Formula; Space group; System; Functional; Remark; Result
bixbyite In2O3; -; F interstitial next to the F interstitial; HSE; "F_i–F_i(+1) can rearrange into a lower defect; F_i–F_i can rearrange into a lower defect; F_i(+1) can rearrange into a lower defect; F_i can rearrange into a lower defect"; binding energy (energy cost of separating the pair) for Fermi level at the host's own trapped hole's level -0.01 eV
quartz-type GeO2; -; O-site N next to Ge-site Al; HSE; -; "binding energy (energy cost of separating the pair) for Fermi level in the middle of the gap -0.12 eV; binding energy (energy cost of separating the pair) for Fermi level at the conduction band minimum -1.23 eV; binding energy (energy cost of separating the pair) for neutral pair from neutral constituents 1.16 eV"
α-quartz SiO2; #154; F interstitial next to Si-site Hf; HSE; "Hf_Si–F_i can rearrange into a lower defect; F_i can rearrange into a lower defect"; binding energy (energy cost of separating the pair) for Hf_Si× + F_i′ ⇌ (Hf_Si-F_i)′ 0.96 eV
InGaZnO4; #10; O-site N next to O-site N, chemically ordered alloy; r²SCAN; "N_O–N_O(+4) can rearrange into a lower defect; N_O–N_O(+4) may not be converged; N_O(+4) may not be converged"; binding energy (energy cost of separating the pair) for N_O× + N_O•••• ⇌ (N_O-N_O)•••• 3.30 eV
HfO2; Pca21; La on Hf's site next to Sc on Hf's site; PBE0; "the host may rearrange around La_Hf–Sc_Hf(+1); the host may rearrange around La_Hf(+1)"; binding energy (energy cost of separating the pair) for La_Hf• + Sc_Hf× ⇌ (La_Hf-Sc_Hf)• 1.01 eV
InP; -; In-site vacancy next to In-site Cd; HSE; "Cd_In–v_In(0) can rearrange into a lower defect; the host may rearrange around Cd_In–v_In(0); Cd_In–v_In can rearrange into a lower defect; v_In can rearrange into a lower defect"; binding energy (energy cost of separating the pair) for Fermi level in the middle of the gap 1.30 eV
ZnO; -; Li interstitial next to Zn-site Mg; HSE; -; binding energy (energy cost of separating the pair) for Mg_Zn× + Li_i• ⇌ (Mg_Zn-Li_i)• 0.01 eV
diamond cubic Si; Fd-3m; N on Si's site next to interstitial Ni; r²SCAN; the host may rearrange around N_Si–Ni_i(0); binding energy (energy cost of separating the pair) for N_Si× + Ni_i× ⇌ (N_Si-Ni_i)× 0.57 eV
rutile SnO2; -; Sn-site In next to O-site F; PBE0; -; "binding energy (energy cost of separating the pair) for F_O• + In_Sn× ⇌ (F_O-In_Sn)• 0.44 eV; binding energy (energy cost of separating the pair) for F_O• + In_Sn′ ⇌ (F_O-In_Sn)× 0.72 eV"
monoclinic ZrO2; #14; F interstitial next to O-site N; HSE; "N_O–F_i(+4) can rearrange into a lower defect; the host may rearrange around N_O–F_i(+4); N_O–F_i can rearrange into a lower defect; the host may rearrange around F_i(0); F_i can rearrange into a lower defect"; binding energy (energy cost of separating the pair) for N_O•••• + F_i× ⇌ (N_O-F_i)•••• 1.88 eV
cubic Sc2O3; #206; H interstitial next to Sc-site Mg; HSE; -; "binding energy (energy cost of separating the pair) for Mg_Sc× + H_i• ⇌ (Mg_Sc-H_i)• 0.24 eV; binding energy (energy cost of separating the pair) for Mg_Sc′ + H_i• ⇌ (Mg_Sc-H_i)× 0.55 eV; binding energy (energy cost of separating the pair) for Mg_Sc′ + H_i′ ⇌ (Mg_Sc-H_i)′′ -0.20 eV"
C; Fd-3m; O on C's site next to S on C's site; HSE; -; binding energy (energy cost of separating the pair) for Fermi level at the valence band maximum 0.41 eV
GaN; -; N-site S next to Ga-site C; r²SCAN; -; binding energy (energy cost of separating the pair) for C_Ga• + S_N• ⇌ (C_Ga-S_N)•• 0.51 eV